{"formula": "monoclinic MgAl2Te2Se2", "sg": "C2", "xc": "r²SCAN+rVV10 and r²SCAN", "frequency of the most intense Raman mode [1/cm]": 105, "percentage contribution of the strongest mode to the total integrated Raman intensity": 47, "scattering efficiency per unit path length and solid angle of the strongest Raman peak [×10⁻⁹ per cm per sr]": 1500, "Raman efficiency summed over all modes [×10⁻⁹ per cm per sr]": 3200, "average electronic contribution to the dielectric constant": 5.69}
{"formula": "Ca3Ga2Ge4O14", "sg": "C2", "xc": "r²SCAN", "frequency of the most intense Raman mode [1/cm]": 799, "percentage contribution of the strongest mode to the total integrated Raman intensity": 22, "scattering efficiency per unit path length and solid angle of the strongest Raman peak [×10⁻⁹ per cm per sr]": 62, "Raman efficiency summed over all modes [×10⁻⁹ per cm per sr]": 280, "average electronic contribution to the dielectric constant": 3.32}
{"formula": "cubic ZrPdSn", "sg": "F-43m", "xc": "r²SCAN", "frequency of the most intense Raman mode [1/cm]": 195, "percentage contribution of the strongest mode to the total integrated Raman intensity": 73, "scattering efficiency per unit path length and solid angle of the strongest Raman peak [×10⁻⁹ per cm per sr]": 7300, "Raman efficiency summed over all modes [×10⁻⁹ per cm per sr]": 9900, "average electronic contribution to the dielectric constant": 18.29}
{"formula": "triclinic ordered Hf0.25Zr0.75O2", "sg": "P1", "xc": "r²SCAN", "frequency of the most intense Raman mode [1/cm]": 124, "percentage contribution of the strongest mode to the total integrated Raman intensity": 14, "scattering efficiency per unit path length and solid angle of the strongest Raman peak [×10⁻⁹ per cm per sr]": 120, "Raman efficiency summed over all modes [×10⁻⁹ per cm per sr]": 850, "average electronic contribution to the dielectric constant": 4.96}